Computed values

[HSE06] wurtzite AlN, B incorporated on the Al sublattice neighboring Li incorporated on the Al sublattice: total magnetic moment in charge state 0 = 2 μ_B, total magnetic moment in charge state -1 = 1 μ_B, total magnetic moment in charge state -2 = 0 μ_B
[r2SCAN+rVV10 with HSE06 band edges] monoclinic ordered Bi2Se0.5S2.5 in C2/m, missing S atom, Wyckoff position 4i (0.33, 0, 0.65), at the chemical potential limit that most favours the defect (remark: further charges may be stable): defect formation energy at mid-gap = -0.88 eV
[r2SCAN+rVV10 shifted to the HSE06 gap] monoclinic PaIn2Hg2I6 in C2/m: RI (long-wavelength limit) = 2.20, electronic contribution to the dielectric constant = 4.84, index of refraction at 589 nm = 2.31, optical anisotropy Δn in the long-wavelength limit = 0.124, birefringence (λ = 589 nm) = 0.144, absorption threshold for vertical transitions at α = 1 μm⁻¹ = 3.51 eV
[PBEsol] tetragonal NiSrSi3 in I4mm: V/N = 16.7 Å³/atom